PBEsol+DMFT predicts that tetragonal Ca2NiIn (space group P4/mmm) has a linear specific heat coefficient γ of 6.660 mJ/(mol K²).
PBEsol+DMFT predicts that Li2Ni4As3P (space group Amm2) has a linear specific heat coefficient γ of 14.08 mJ/(mol K²).
In experiments on MoB2 (phase not stated), the Sommerfeld coefficient is 3.39 mJ/(mol K²). PBEsol+DMFT gives rhombohedral MoB2 a linear specific heat coefficient γ of 2.403 mJ/(mol K²).
PBEsol+DMFT gives orthorhombic TaRh2 (space group Immm) a linear specific heat coefficient γ of 7.413 mJ/(mol K²).
PBEsol+DMFT gives tetragonal VGaFe2 (space group P4/mmm) (lattice parameters set to VGaRu2 values) a linear specific heat coefficient γ of 6.188 mJ/(mol K²).
PBEsol+DMFT predicts that Ti2WIn (space group P4/mmm) (+1% uniaxial strain along [110]) has a linear specific heat coefficient γ of 6.888 mJ/(mol K²).
PBEsol+DMFT predicts that tetragonal Ti2VC3(1 0 0) surface (space group I4/mmm) (4.5 Å thick layer) has a linear specific heat coefficient γ of 7.050 mJ/(mol K²).
PBEsol+DMFT gives tetragonal Mn4Fe3Ni (space group P-4m2) a linear specific heat coefficient γ of 71.744 mJ/(mol K²).
PBEsol+DMFT predicts that tetragonal MgRh2Al (space group P4/mmm) has a linear specific heat coefficient γ of 2.912 mJ/(mol K²).
PBEsol+DMFT gives tetragonal CoPt2Al5 (space group I4/mmm) a linear specific heat coefficient γ of 8.192 mJ/(mol K²).
PBEsol+DMFT gives Ti3AlN2 (space group P63/mmc) a linear specific heat coefficient γ of 10.380 mJ/(mol K²).
PBEsol+DMFT gives trigonal SnWMoS6 (space group P3m1) a linear specific heat coefficient γ of 6.102 mJ/(mol K²).
PBEsol+DMFT predicts that monoclinic Sc3Co6Cd2In (space group C2/m) has a linear specific heat coefficient γ of 35.48 mJ/(mol K²).
PBEsol+DMFT predicts that tetragonal Sc2NiAg (space group P4/mmm) has a linear specific heat coefficient γ of 7.920 mJ/(mol K²).
PBEsol+DMFT gives cubic Co7In (space group Fm-3m) (P = 5 GPa) a linear specific heat coefficient γ of 93.76 mJ/(mol K²).
PBEsol+DMFT gives PtNi7 (space group P-6m2) (+1.5% uniaxial strain along [11-20]) a linear specific heat coefficient γ of 138.08 mJ/(mol K²).
PBEsol+DMFT predicts that monoclinic Cu2VTeS3 (space group Cm) ((001) biaxial strain, ε = +0.75%) has a linear specific heat coefficient γ of 11.403 mJ/(mol K²).
PBEsol+DMFT predicts that ReFe (space group Pmma) has a linear specific heat coefficient γ of 6.026 mJ/(mol K²).
PBEsol+DMFT predicts that tetragonal Fe6ScAlN (space group P4/mmm) (2:2 superlattice) has a linear specific heat coefficient γ of 145.62 mJ/(mol K²).
PBEsol+DMFT gives hexagonal AlNiP (space group P63/mmc) a linear specific heat coefficient γ of 3.072 mJ/(mol K²).
PBEsol+DMFT predicts that tetragonal Ni5SiAs (space group P4/mmm) (uniaxially strained by -0.5% along [001]) has a linear specific heat coefficient γ of 12.838 mJ/(mol K²).
PBEsol+DMFT predicts that tetragonal TiCo4Ge3 (space group I4/mmm) has a linear specific heat coefficient γ of 47.872 mJ/(mol K²).
PBEsol+DMFT gives orthorhombic Nb2Au (space group Fmmm) a linear specific heat coefficient γ of 5.859 mJ/(mol K²).
PBEsol+DMFT gives hexagonal Mg3Y3RhPd2 (space group P-62m) a linear specific heat coefficient γ of 14.130 mJ/(mol K²).
PBEsol+DMFT predicts that monoclinic MoZrVTe6 (space group Cm) has a linear specific heat coefficient γ of 15.525 mJ/(mol K²).
PBEsol+DMFT gives tetragonal Fe7Sn (space group I4/mmm) (lattice parameters set to Fe7Ge values) a linear specific heat coefficient γ of 147.76 mJ/(mol K²).
PBEsol+DMFT predicts that antiperovskite Co3CuN has a linear specific heat coefficient γ of 111.55 mJ/(mol K²).
PBEsol+DMFT gives cubic MgTaCo2 (space group Fm-3m) (lattice parameters set to MgTaIr2 values) a linear specific heat coefficient γ of 27.320 mJ/(mol K²).
PBEsol+DMFT predicts that trigonal Co2AlSn2 (space group P-3m1) has a linear specific heat coefficient γ of 5.005 mJ/(mol K²).
PBEsol+DMFT predicts that paramontroseite VO2 (space group Pnma) (-1% biaxial strain in the (001) plane) has a linear specific heat coefficient γ of 27.312 mJ/(mol K²).
PBEsol+DMFT gives rhombohedral LaCuO3 a linear specific heat coefficient γ of 3.695 mJ/(mol K²).
PBEsol+DMFT predicts that trigonal Nb3Co2Cu (space group P-3m1) has a linear specific heat coefficient γ of 14.598 mJ/(mol K²).